Computed values

Crystal	Space group	Method	Result
SnBi2Te4	I-4m2	PBEsol	volume of the unit cell (14 atoms) 478.8 Å³
AlSI	Pca21	r2SCAN+rVV10	volume of the unit cell 368.9 Å³; number of atoms in the cell 12
InCrTe<sub>4</sub>	P2/m, no. 10	HSE06	volume of the unit cell 180.1 Å³; number of formula units Z 1
SnGeO<sub>4</sub>	P2, no. 3	SevenNet-0 (machine-learned potential)	volume of the unit cell 306.3 Å³; number of formula units Z 3; volume per atom 17.01 Å³
Hf2Nb3AlN6	Amm2	HSE06	volume of the unit cell (Z = 2) 254.2 Å³; volume per atom 10.59 Å³
ZrSnO<sub>3</sub>	R3m, no. 160	PET-MAD-S 1.6+D3(BJ) (machine-learned potential)	volume of the unit cell (hexagonal axes) 217.9 Å³; number of formula units Z 3; volume per atom 14.52 Å³
BiAl7V24O72	P-1	r2SCAN	volume of the unit cell (Z = 1) 1546 Å³; volume per atom 14.87 Å³
NbTa<sub>2</sub>B<sub>6</sub>	P6/mmm, no. 191	PBEsol	volume of the unit cell 81.45 Å³; number of atoms in the cell 9
MgCaB<sub>4</sub>	Cmmm, no. 65	r2SCAN	volume of the unit cell 264.5 Å³; number of formula units Z 4; volume per atom 11.02 Å³
Nb<sub>3</sub>Ta<sub>5</sub>N<sub>6</sub>	C2/m, no. 12	PET-OMat-S (machine-learned potential)	volume of the unit cell 337.8 Å³; number of formula units Z 2
CN<sub>2</sub>S<sub>2</sub>F<sub>2</sub>	Fmm2, no. 42	r2SCAN+D4	volume of the unit cell (Z = 4) 437.1 Å³
CsKH<sub>6</sub>SnO<sub>6</sub>	R3, no. 146	MACE-MPA-0 (machine-learned potential)	volume of the unit cell (hexagonal axes) 565.4 Å³; number of atoms in the cell 45
Ni₂EuAs₂	I4/mmm	r2SCAN	volume of the unit cell 168.2 Å³; number of formula units Z 2
iron pyroborate (Fe<sub>2</sub>B<sub>2</sub>O<sub>5</sub>)	P-1, no. 2	r2SCAN	volume of the unit cell 180.0 Å³; number of formula units Z 2
CuTa	P4/nmm, no. 129	PBE	volume of the unit cell (4 atoms) 61.65 Å³; volume per atom 15.41 Å³
cubic gallium phosphide	-	GFN1-xTB (tight binding)	volume of the unit cell 180.2 Å³; number of formula units Z 4
cubic zirconium monophosphide	-	r2SCAN+rVV10	volume of the unit cell (8 atoms) 147.1 Å³; volume per atom 18.39 Å³
chromium hexacarbonyl (CrC<sub>6</sub>O<sub>6</sub>)	Pnma, no. 62	PBEsol	volume of the unit cell 953.7 Å³; number of atoms in the cell 52; volume per atom 18.34 Å³
Mg<sub>2</sub>Sr<sub>2</sub>BaO<sub>5</sub>	C2/m, no. 12	PBEsol	volume of the unit cell (Z = 2) 292.9 Å³
MoTlCs<sub>2</sub>F<sub>6</sub>	Fm-3m, no. 225	PBE	volume of the unit cell (40 atoms) 874.4 Å³
TaNaTeO<sub>6</sub>	P312, no. 149	HSE06	volume of the unit cell (Z = 1) 124.5 Å³
WTi<sub>3</sub>Si<sub>8</sub>	Amm2, no. 38	PET-OMAD-S (machine-learned potential)	volume of the unit cell (24 atoms) 332.1 Å³
CaFe2Al3	P4/mmm	HSE06	volume of the unit cell (6 atoms) 100.4 Å³
CoPt3Sb8	R-3	r2SCAN	volume of the unit cell (hexagonal axes, Z = 3) 799.6 Å³
CsTiMoO<sub>8</sub>As	P3, no. 143	r2SCAN	volume of the unit cell (Z = 1) 213.2 Å³
In<sub>2</sub>PtTe<sub>5</sub>	R-3m, no. 166	r2SCAN+rVV10	volume of the unit cell (hexagonal axes) 2714 Å³; number of formula units Z 12
ScNbRu2	Pmma	r2SCAN	volume of the unit cell 128.6 Å³; number of atoms in the cell 8
Zn<sub>2</sub>Gd	Imma, no. 74	r2SCAN	volume of the unit cell 241.4 Å³; number of formula units Z 4
SnNiCuPd	Pmm2, no. 25	PBEsol	volume of the unit cell (8 atoms) 112.3 Å³
ZnGa3Ge2As3Te	P-3m1	r2SCAN+rVV10	volume of the unit cell (20 atoms) 470.0 Å³; volume per atom 23.50 Å³
Na<sub>4</sub>Br<sub>3</sub>Cl	Pm-3m, no. 221	LDA	volume of the unit cell 187.2 Å³; number of formula units Z 1; volume per atom 23.40 Å³
MoO3	Pnma	r2SCAN	volume of the unit cell (Z = 4) 220.8 Å³; volume per atom 13.80 Å³